Simulation summary

| Crystal | Space group | Functional | Result | measured |
|---|---|---|---|---|
| BaRhZnGa$_{2}$ | P4/mmm | r²SCAN | energy above the convex hull 44 meV atom⁻¹; cohesive energy (E$_{coh}$) 3.47 eV atom⁻¹; electronic DOS g(E$_{F}$) 0.65 per eV per atom; bare Sommerfeld coefficient 7.70 mJ/(mol K²); theoretical density 6.53 g/cc | - |
| Mg$_{2}$Mn$_{12}$As$_{7}$ | Pm | r²SCAN | energy above the convex hull 60 meV atom⁻¹; cohesive energy (E$_{coh}$) 3.33 eV atom⁻¹; electronic DOS g(E$_{F}$) 0.39 per eV per atom; bare Sommerfeld coefficient 19.5 mJ/(mol K²); theoretical density 6.08 g/cc | - |
| Sr$_{3}$Pd$_{2}$Sn$_{3}$ | Cmcm | r²SCAN | energy above the convex hull 45 meV atom⁻¹; cohesive energy (E$_{coh}$) 3.68 eV atom⁻¹; electronic DOS g(E$_{F}$) 0.75 per eV per atom; bare Sommerfeld coefficient 14.16 mJ/(mol K²); theoretical density 6.27 g/cc; spin-orbit-corrected formation energy per atom -0.760 eV atom⁻¹ | - |
| AlB2-type ytterbium diboride (YbB2) | - | r²SCAN | energy above the convex hull 16 meV atom⁻¹; cohesive energy (E$_{coh}$) 5.30 eV atom⁻¹; electronic DOS g(E$_{F}$) 1.57 per eV per atom; bare Sommerfeld coefficient 11.13 mJ/(mol K²); theoretical density 9.32 g/cc; spin-orbit-corrected formation energy per atom -0.544 eV atom⁻¹ | density = 9.47 g/cm³ (hexagonal, theoretical (X-ray) density) |
| CaAg$_{2}$Zn | Pnma | r²SCAN | energy above the convex hull 1 meV atom⁻¹; cohesive energy (E$_{coh}$) 2.58 eV atom⁻¹; electronic DOS g(E$_{F}$) 0.43 per eV per atom; bare Sommerfeld coefficient 4.08 mJ/(mol K²); theoretical density 6.52 g/cc | - |
| La$_{2}$Au$_{4}$Zn$_{5}$ | Fmmm | r²SCAN | energy above the convex hull 11 meV atom⁻¹; cohesive energy (E$_{coh}$) 3.20 eV atom⁻¹; electronic DOS g(E$_{F}$) 0.40 per eV per atom; bare Sommerfeld coefficient 10.4 mJ/(mol K²); theoretical density 10.45 g/cc; spin-orbit-corrected formation energy per atom -0.586 eV atom⁻¹ | - |
| BaCaCuSi3 | No. 69 | r²SCAN | energy above the convex hull 28 meV atom⁻¹; cohesive energy (E$_{coh}$) 4.18 eV atom⁻¹; electronic DOS g(E$_{F}$) 0.16 per eV per atom; bare Sommerfeld coefficient 2.22 mJ/(mol K²); theoretical density 3.92 g/cc | - |
| MnCoPtZn | F-43m | r²SCAN | energy above the convex hull 71 meV atom⁻¹; cohesive energy (E$_{coh}$) 4.14 eV atom⁻¹; electronic DOS g(E$_{F}$) 0.31 per eV per atom; bare Sommerfeld coefficient 2.92 mJ/(mol K²); theoretical density 11.47 g/cc; spin-orbit-corrected formation energy per atom -0.357 eV atom⁻¹ | - |
| Ca$_{5}$MgAu$_{6}$ | Immm | r²SCAN | energy above the convex hull 47 meV atom⁻¹; cohesive energy (E$_{coh}$) 3.49 eV atom⁻¹; electronic DOS g(E$_{F}$) 0.60 per eV per atom; bare Sommerfeld coefficient 17.0 mJ/(mol K²); theoretical density 8.65 g/cc; spin-orbit-corrected formation energy per atom -0.773 eV atom⁻¹ | - |
| CaLa$_{5}$Te$_{8}$ | I-4 | r2SCAN+rVV10 | energy above the convex hull 11 meV atom⁻¹; cohesive energy (E$_{coh}$) 4.97 eV atom⁻¹; electronic DOS g(E$_{F}$) 0.57 per eV per atom; bare Sommerfeld coefficient 18.8 mJ/(mol K²); theoretical density 6.49 g/cc; spin-orbit-corrected formation energy per atom -1.867 eV atom⁻¹ | - |
| Ag$_{6}$Ga$_{3}$Al$_{2}$ | R-3m | r²SCAN | energy above the convex hull 65 meV atom⁻¹; cohesive energy (E$_{coh}$) 2.97 eV atom⁻¹; electronic DOS g(E$_{F}$) 0.32 per eV per atom; bare Sommerfeld coefficient 8.4 mJ/(mol K²); theoretical density 8.18 g/cc | - |
| HfFe$_{5}$ | F-43m | r²SCAN | energy above the convex hull 0.0 meV atom⁻¹; cohesive energy (E$_{coh}$) 5.08 eV atom⁻¹; electronic DOS g(E$_{F}$) 0.38 per eV per atom; bare Sommerfeld coefficient 5.40 mJ/(mol K²); theoretical density 9.50 g/cc; spin-orbit-corrected formation energy per atom -0.135 eV atom⁻¹ | - |
| Sc3Au | Immm | r²SCAN | energy above the convex hull 91 meV atom⁻¹; cohesive energy (E$_{coh}$) 4.32 eV atom⁻¹; electronic DOS g(E$_{F}$) 0.71 per eV per atom; bare Sommerfeld coefficient 6.72 mJ/(mol K²); theoretical density 6.34 g/cc; spin-orbit-corrected formation energy per atom -0.469 eV atom⁻¹ | - |
| LaGaGe$_{2}$ | P4/mmm | r²SCAN | energy above the convex hull 205 meV atom⁻¹; cohesive energy (E$_{coh}$) 4.07 eV atom⁻¹; electronic DOS g(E$_{F}$) 0.39 per eV per atom; bare Sommerfeld coefficient 3.72 mJ/(mol K²); theoretical density 6.70 g/cc | - |
| HfTi$_{2}$Au$_{6}$ | C2/m | r²SCAN | energy above the convex hull 84 meV atom⁻¹; cohesive energy (E$_{coh}$) 4.47 eV atom⁻¹; electronic DOS g(E$_{F}$) 0.62 per eV per atom; bare Sommerfeld coefficient 13.14 mJ/(mol K²); theoretical density 15.26 g/cc; spin-orbit-corrected formation energy per atom -0.473 eV atom⁻¹ | - |
| Ti6NiRh | I4/mmm | r²SCAN | energy above the convex hull 45 meV atom⁻¹; cohesive energy (E$_{coh}$) 5.08 eV atom⁻¹; electronic DOS g(E$_{F}$) 1.11 per eV per atom; bare Sommerfeld coefficient 20.88 mJ/(mol K²); theoretical density 6.02 g/cc | - |
| La2Au7Al3 | P2/m | r²SCAN | energy above the convex hull 58 meV atom⁻¹; cohesive energy (E$_{coh}$) 4.23 eV atom⁻¹; electronic DOS g(E$_{F}$) 0.44 per eV per atom; bare Sommerfeld coefficient 12.6 mJ/(mol K²); theoretical density 11.9 g/cc; spin-orbit-corrected formation energy per atom -0.701 eV atom⁻¹ | - |
| Ca2Ce3PuN6 | No. 12 | r²SCAN | energy above the convex hull 14 meV atom⁻¹; cohesive energy (E$_{coh}$) 5.56 eV atom⁻¹; electronic DOS g(E$_{F}$) 0.80 per eV per atom; bare Sommerfeld coefficient 22.6 mJ/(mol K²); theoretical density 7.23 g/cc; spin-orbit-corrected formation energy per atom -1.560 eV atom⁻¹ | - |
| Ag$_{3}$Mo$_{2}$O$_{8}$ | Cmce | r²SCAN | energy above the convex hull 31 meV atom⁻¹; cohesive energy (E$_{coh}$) 4.63 eV atom⁻¹; electronic DOS g(E$_{F}$) 0.19 per eV per atom; bare Sommerfeld coefficient 5.9 mJ/(mol K²); theoretical density 5.52 g/cc | - |
| Ta$_{6}$NbRu | I4/mmm | r²SCAN | energy above the convex hull 7 meV atom⁻¹; cohesive energy (E$_{coh}$) 7.73 eV atom⁻¹; electronic DOS g(E$_{F}$) 0.85 per eV per atom; bare Sommerfeld coefficient 16.08 mJ/(mol K²); theoretical density 15.36 g/cc; spin-orbit-corrected formation energy per atom -0.179 eV atom⁻¹ | - |
| Ba2Pt3CuSi4 | P-4m2 | r²SCAN | energy above the convex hull 142 meV atom⁻¹; cohesive energy (E$_{coh}$) 5.09 eV atom⁻¹; electronic DOS g(E$_{F}$) 0.53 per eV per atom; bare Sommerfeld coefficient 12.6 mJ/(mol K²); theoretical density 8.80 g/cc; spin-orbit-corrected formation energy per atom -0.715 eV atom⁻¹ | - |
| CaMgCu$_{2}$P$_{2}$ | P-3m1 | r²SCAN | energy above the convex hull 31 meV atom⁻¹; cohesive energy (E$_{coh}$) 3.81 eV atom⁻¹; electronic DOS g(E$_{F}$) 0.05 per eV per atom; bare Sommerfeld coefficient 0.72 mJ/(mol K²); theoretical density 4.20 g/cc | - |
| La2MgNi4Ge3 | P-4m2 | r²SCAN | energy above the convex hull 25 meV atom⁻¹; cohesive energy (E$_{coh}$) 4.58 eV atom⁻¹; electronic DOS g(E$_{F}$) 0.56 per eV per atom; bare Sommerfeld coefficient 13.1 mJ/(mol K²); theoretical density 7.19 g/cc | - |
| NbNi$_{12}$Sn$_{3}$ | P4/mmm | r²SCAN | energy above the convex hull 0.0 meV atom⁻¹; cohesive energy (E$_{coh}$) 4.68 eV atom⁻¹; electronic DOS g(E$_{F}$) 0.23 per eV per atom; bare Sommerfeld coefficient 8.6 mJ/(mol K²); theoretical density 9.64 g/cc; spin-orbit-corrected formation energy per atom -0.173 eV atom⁻¹ | - |
| SrMg$_{7}$Ag$_{5}$ | Imm2 | r²SCAN | energy above the convex hull 41 meV atom⁻¹; cohesive energy (E$_{coh}$) 2.33 eV atom⁻¹; electronic DOS g(E$_{F}$) 0.43 per eV per atom; bare Sommerfeld coefficient 13.0 mJ/(mol K²); theoretical density 4.83 g/cc | - |
| YMg2Pt2 | I4/mmm | r²SCAN | energy above the convex hull 53 meV atom⁻¹; cohesive energy (E$_{coh}$) 4.71 eV atom⁻¹; electronic DOS g(E$_{F}$) 0.45 per eV per atom; bare Sommerfeld coefficient 5.35 mJ/(mol K²); theoretical density 8.84 g/cc; spin-orbit-corrected formation energy per atom -0.905 eV atom⁻¹ | - |
| TlBa$_{4}$Bi$_{3}$O$_{12}$ | C2/m | r²SCAN | energy above the convex hull 0.0 meV atom⁻¹; cohesive energy (E$_{coh}$) 4.49 eV atom⁻¹; electronic DOS g(E$_{F}$) 0.08 per eV per atom; bare Sommerfeld coefficient 3.8 mJ/(mol K²); theoretical density 8.06 g/cc; spin-orbit-corrected formation energy per atom -1.860 eV atom⁻¹ | - |
| La$_{4}$CoSn$_{2}$ | P2$_{1}$/m | r²SCAN | energy above the convex hull 62 meV atom⁻¹; cohesive energy (E$_{coh}$) 4.44 eV atom⁻¹; electronic DOS g(E$_{F}$) 0.51 per eV per atom; bare Sommerfeld coefficient 8.33 mJ/(mol K²); theoretical density 6.47 g/cc; spin-orbit-corrected formation energy per atom -0.593 eV atom⁻¹ | - |
| Ca$_{3}$Pd$_{7}$Au$_{2}$ | R-3m | r²SCAN | energy above the convex hull 0.0 meV atom⁻¹; cohesive energy (E$_{coh}$) 4.10 eV atom⁻¹; electronic DOS g(E$_{F}$) 0.46 per eV per atom; bare Sommerfeld coefficient 13.0 mJ/(mol K²); theoretical density 9.26 g/cc; spin-orbit-corrected formation energy per atom -0.620 eV atom⁻¹ | - |
| PaPdCu4 | F-43m | r²SCAN | energy above the convex hull 0.0 meV atom⁻¹; cohesive energy (E$_{coh}$) 4.61 eV atom⁻¹; electronic DOS g(E$_{F}$) 0.63 per eV per atom; bare Sommerfeld coefficient 8.94 mJ/(mol K²); theoretical density 11.36 g/cc; spin-orbit-corrected formation energy per atom -0.293 eV atom⁻¹ | - |
| NdCoC$_{2}$ | Cc | r²SCAN | energy above the convex hull 0.0 meV atom⁻¹; electronic DOS g(E$_{F}$) 0.16 per eV per atom; bare Sommerfeld coefficient 1.48 mJ/(mol K²); theoretical density 7.31 g/cc; total moment (4f moments not included) 0.00 μB per formula unit | - |
| VCrRu | Amm2 | r²SCAN | energy above the convex hull 57 meV atom⁻¹; cohesive energy (E$_{coh}$) 4.98 eV atom⁻¹; electronic DOS g(E$_{F}$) 0.68 per eV per atom; bare Sommerfeld coefficient 4.80 mJ/(mol K²); theoretical density 8.56 g/cc | - |